DFT results

- La6TaO12 (R-3, #148): r2SCAN magnitude of e²qQ/h at the Ta site 1664 MHz, Ta NQR frequency ν_NQR (highest line) 357 MHz